r²SCAN run on Ti5ZnAl3 (P63/mcm, No. 193) finished: elastic stiffness C11 = 250 GPa, elastic stiffness C12 = 69.5 GPa, elastic stiffness C13 = 40.5 GPa, elastic stiffness C33 = 251 GPa, elastic stiffness C44 = 69.6 GPa
r²SCAN run on Sr2IrPt3Sn4 (P-4m2) (remark: elastically unstable) finished: elastic stiffness C11 = 128 GPa, elastic stiffness C12 = 45.6 GPa, elastic stiffness C13 = 96.7 GPa, elastic stiffness C33 = 149 GPa, elastic stiffness C44 = 22.0 GPa, elastic stiffness C66 = -5.6 GPa
r²SCAN run on CaPtAs (I41md, No. 109) finished: elastic stiffness C11 = 128 GPa, elastic stiffness C12 = 54.1 GPa, elastic stiffness C13 = 81.8 GPa, elastic stiffness C33 = 192 GPa, elastic stiffness C44 = 32.6 GPa, elastic stiffness C66 = 29.4 GPa
r²SCAN+U run on Co2Ti3P6TeO24 (R3) finished: elastic stiffness C15 = 3.2 GPa
r²SCAN+U run on SrCa5Mn4Ga2O16 (Pm, No. 6) finished: elastic stiffness C11 = 247 GPa, elastic stiffness C12 = 111 GPa, elastic stiffness C13 = 78.4 GPa, elastic stiffness C22 = 210 GPa, elastic stiffness C23 = 139 GPa, elastic stiffness C33 = 260 GPa
r²SCAN run on Ba2Pd6GaSn (C2/m) finished: elastic stiffness C44 = 33.8 GPa, elastic stiffness C55 = 24.0 GPa, elastic stiffness C66 = 27.4 GPa, elastic stiffness C15 = -7.4 GPa, elastic stiffness C25 = -13.6 GPa, elastic stiffness C35 = -9.1 GPa
r²SCAN run on Yb2WO6 (P2/c, No. 13) finished: elastic stiffness C44 = 85.3 GPa, elastic stiffness C55 = 95.9 GPa, elastic stiffness C66 = 61.4 GPa, elastic stiffness C15 = -9.1 GPa, elastic stiffness C25 = -7.6 GPa, elastic stiffness C35 = -26.2 GPa
r²SCAN run on Sr3MgIn3 (C2/m, No. 12) finished: elastic stiffness C11 = 41.5 GPa, elastic stiffness C12 = 28.1 GPa, elastic stiffness C13 = 20.6 GPa, elastic stiffness C22 = 39.1 GPa, elastic stiffness C23 = 23.1 GPa, elastic stiffness C33 = 53.7 GPa
r²SCAN run on KGa3 (I-4m2, No. 119) finished: elastic stiffness C11 = 89.6 GPa, elastic stiffness C12 = 7.9 GPa, elastic stiffness C13 = 17.3 GPa, elastic stiffness C33 = 90.7 GPa, elastic stiffness C44 = 26.0 GPa, elastic stiffness C66 = 10.9 GPa
r²SCAN+rVV10 run on Nb2MoTe6 (C2/m, No. 12) finished: elastic stiffness C46 = 11.5 GPa
r²SCAN run on Gd3GaO (Pm-3m) finished: elastic stiffness C11 = 165 GPa, elastic stiffness C12 = 46.0 GPa, elastic stiffness C44 = 42.4 GPa
r²SCAN+rVV10 run on BrCl (Cmcm) finished: elastic stiffness C44 = 12.3 GPa, elastic stiffness C55 = 7.4 GPa, elastic stiffness C66 = 5.9 GPa